First-principles data

P6/mmm NbB2(10-11) on R-3m PtCoO2(01-12) was studied in r²SCAN+rVV10, where its work of separation per unit area equals 2.23 J m⁻², its closest atomic contact across the interface equals 1.49 Å and its V_CPD equals -0.67 eV.

wurtzite gallium monoarsenide was studied in r2SCAN, where its Fröhlich polaron binding energy Ep (hole) equals 6 meV and its Fröhlich binding energy for electrons equals 2 meV.

A hafnium substitutional on lanthanum (Hf_La) in Cs2LaLuS4 (space group P-3m1) (1 of 4 replaced) was studied in LDA (remark: doubtful), where its total magnetic moment per cell equals 0.296 Bohr magnetons and its highest spin magnetic moment among all atomic sites equals 0.052 Bohr magnetons.

Within r2SCAN, L21 Fe2TaAl (600 K) is found to have a κ_lat of 16 W/m·K, a phonon thermal conductivity of the isotopically pure crystal of 16 W/m·K, a lattice thermal conductivity at a crystallite size of 100 nm of 8.9 W/m·K, a lattice contribution to the thermal diffusivity of 5.1 mm²/s, a constant-volume volumetric heat capacity ρc_v of 3.17 MJ/(m³ K) and a heat-capacity-weighted anharmonic phonon linewidth as a percentage of frequency of 0.69.

Within HSE06, caesium nitrite (CsNO2) (space group P3_121) is found to have a computed minimum direct band gap of 4.46 eV and a computed band gap with SOC of 4.29 eV.

The (110) surface of B2 nickel monoaluminide (spin-restricted) was studied in r2SCAN, where its surface energy σ equals 1.78 J m⁻².

Nb6TaAl (space group Cmmm) was studied in PBEsol (remark: without LO-TO splitting), where its highest Γ-point phonon frequency equals 322 cm⁻¹.

ScIn2S4 (space group P-3m1) was studied in r²SCAN+rVV10, where its E_form equals -1.21 eV atom⁻¹.

Within r²SCAN with HSE06 band edges, an oxygen monovacancy (V_O) in Sr4O(SeO3)Se2 (space group Pm) (on the 1a site, fractional coordinates 0.88, 0, 0.59) (remark: further charges may be stable) is found to have an emission FWHM at 300 K for hole capture in charge state -2 of 0.53 eV.

RbFeCoP2 (space group I-4m2) was studied in HSE06, where its computed E_gap equals 0.00 eV.

HfTiAg (space group P4/nmm) was studied in r2SCAN, where its computed band gap with SOC equals 0.00 eV.

Within PBEsol, LiYS2 (space group I4_1/amd) is found to have a computed E_gap of 1.80 eV.

TiRh2 (space group Cmmm) (under biaxial strain of +1% in the (001) plane, other dimensions fixed) was studied in r2SCAN (remark: without LO-TO splitting), where its highest Γ-point phonon frequency equals 265 cm⁻¹.

SrMgZn2Ge2 (space group P-3m1) was studied in r2SCAN, where its magnitude of CQ(Mg) equals 0.408 MHz, its highest Mg NQR frequency equals 0.122 MHz, its zz component of the Zn electric-field-gradient tensor in its principal axis system equals 8.93 ×10²¹ V/m², its Zn quadrupolar asymmetry parameter ηQ equals 0.00, its magnitude of CQ(Zn) equals 26.3 MHz and its highest Zn NQR frequency equals 7.90 MHz.

The (111) surface of TiPdPt2 (space group P4/mmm) was studied in r2SCAN, where its work function equals 5.19 eV.

NbCu3 (space group Cmcm) was studied in r2SCAN, where its E_form equals 0.02 eV atom⁻¹.